Crystal & Symmetry & System & Method & Remark & Result \\
\hline
CsTiSeS$_2$(110) surface & P$\bar{1}$, triclinic & thickness t = 13.7 Å & SCAN+rVV10 & doubtful: it includes the strain energy of another functional's geometry & surface energy 0.73 J m⁻² \\
Hf$_6$Ni$_{16}$Si$_7$ & Fm$\bar{3}$m, cubic & - & r²SCAN & - & reflectance (λ = 450 nm) 51 %; reflectance (λ = 550 nm) 55 %; reflectance (λ = 633 nm) 55 %; reflectance (λ = 650 nm) 53 % \\